Computed values

r2SCAN run on manganese cobalt germanide MnCoGe4 [I4/m, No. 87], (110) surface finished: electron work function = 4.8 eV
r2SCAN run on intermetallic LaZn3Al [Cmme, No. 67] finished: calculated band gap = 0.0 eV
AM05 run on SrPdZn3 [I4mm] finished: V/N = 20 Å^3/atom
rev-vdW-DF2 run on intermetallic InBi (101) [P4/nmm, No. 129] finished: electron work function = 4.2 eV
r2SCAN run on KAl(SeO4)2 [P-3] finished: heat of formation = -1.5 eV per atom
r2SCAN with HSE06 band edges run on AgBSe2 [I-42d, No. 122], silver vacancy defect finished: trap level E_t − E_v (0/−1) = 0.06 eV, trap depth E_c − E_t (0/−1) = 2.56 eV
r2SCAN run on LiCuPu2S5 [Cmc21] finished: minimum copper–sulfur bond distance d_min = 2.33 Å, minimum lithium–sulfur bond distance d_min = 2.37 Å, minimum plutonium–sulfur bond distance d_min = 2.78 Å
r2SCAN run on hafnium copper carbide Hf6CuC4 [Cmcm, No. 63] finished: Bader partial charge averaged over Hf sites = 1.75 e, Bader partial charge averaged over Cu sites = -1.83 e, Bader partial charge averaged over C sites = -2.17 e